trigonal Al₂Ga₃Y (space group P3̄m1); r²SCAN; nearest neighbours (Ga–Al) 2.63 Å; nearest neighbours (Y–Ga) 3.07 Å
tetragonal AgTaSc₂ (space group P4/mmm); r²SCAN; nearest neighbours (Sc–Ag) 2.99 Å; nearest neighbours (Sc–Ta) 3.05 Å
triclinic MnBa₂TlCl₈ (space group P1̄); r²SCAN+U+rVV10; nearest neighbours (Mn–Cl) 2.30 Å; nearest neighbours (Ba–Cl) 2.98 Å; nearest neighbours (Tl–Cl) 3.07 Å
triclinic Au₂GeBi₂ (space group P1̄); r²SCAN; nearest neighbours (Au–Ge) 2.54 Å; nearest neighbours (Au–Bi) 2.90 Å
triclinic Ta₂CrF₁₂ (space group P1̄); r²SCAN+U+rVV10; nearest neighbours (Ta–F) 1.84 Å; nearest neighbours (Cr–F) 2.00 Å
monoclinic VCsF₅ (space group C2/c); r²SCAN+U; nearest neighbours (V–F) 1.81 Å; nearest neighbours (Cs–F) 3.03 Å
monoclinic CmMoO₄Cl (space group Pc); r²SCAN; nearest neighbours (Mo–O) 1.74 Å; nearest neighbours (Cm–O) 2.42 Å; nearest neighbours (Cm–Cl) 2.91 Å
rhombohedral Ag₃Ca (space group R3̄m); r²SCAN; nearest neighbours (Ag–Ag) 2.80 Å; nearest neighbours (Ca–Ag) 3.24 Å
tetragonal InNi₂FeC (space group P4/mmm); r²SCAN; nearest neighbours (Fe–C) 1.93 Å; nearest neighbours (Ni–C) 1.94 Å; nearest neighbours (Ni–In) 2.73 Å
monoclinic SnNb₆Ti₂ (space group C2/m); r²SCAN; nearest neighbours (Nb–Nb) 2.65 Å; nearest neighbours (Ti–Nb) 2.81 Å; nearest neighbours (Ti–Sn) 2.92 Å
ZnSc2S4 (space group Pnma); r²SCAN; nearest neighbours (Zn–S) 2.26 Å; nearest neighbours (Sc–S) 2.55 Å
orthorhombic AlCo₂ScC (space group Cmcm); r²SCAN; nearest neighbours (Co–C) 1.71 Å; nearest neighbours (Co–Al) 2.34 Å; nearest neighbours (Sc–C) 2.50 Å
hexagonal Fe₆YSi₆ (space group P6/mmm); r²SCAN; nearest neighbours (Si–Si) 2.35 Å; nearest neighbours (Fe–Si) 2.43 Å; nearest neighbours (Y–Si) 2.78 Å
CuIBr3 (space group P-1); r²SCAN+rVV10; nearest neighbours (Cu–Br) 2.38 Å; nearest neighbours (I–Br) 2.58 Å
IrCu2 (space group C2/m); r²SCAN; nearest neighbours (Cu–Cu) 2.48 Å; nearest neighbours (Ir–Ir) 2.55 Å
orthorhombic PdFr₂O₂ (space group Immm); r²SCAN; nearest neighbours (Pd–O) 2.13 Å; nearest neighbours (Fr–O) 3.14 Å